crystal & space group & method & result \\
\hline
Ir$_{5}$NbZr$_{6}$ & Cmmm, no. 65 & r2SCAN meta-GGA & unscreened plasma energy of free electrons 4.31 eV; least unscreened plasma energy over polarisations 4.00 eV; lowest plasmon 11.85 eV; plasmonic quality −ε1/ε2 at 633 nm 0.16; sunlight absorbed by an opaque piece 38 %; daylight through a 10 nm film 19 % \\
Ag$_{2}$HfSn & P4/mmm, no. 123 & r2SCAN meta-GGA & unscreened plasma energy of free electrons 4.32 eV; least unscreened plasma energy over polarisations 3.13 eV; lowest plasmon 12.90 eV; sunlight absorbed by an opaque piece 47 %; daylight through a 10 nm film 24 %; width of hyperbolic range 0.00 eV \\